According to r²SCAN, Zr₂IrSi in Amm2, no. 38 has a formation energy per atom of -0.95 eV atom⁻¹.

According to r²SCAN, MgScAu2 in P4/mmm has a formation energy per atom of -0.76 eV atom⁻¹.

According to r2SCAN+rVV10, CsIn₂NpCl₆ in R3, no. 146 has a formation energy per atom of -1.82 eV atom⁻¹.

At the r²SCAN level, CsRbIBr in Imm2, no. 44 shows a formation energy per atom of -1.95 eV atom⁻¹.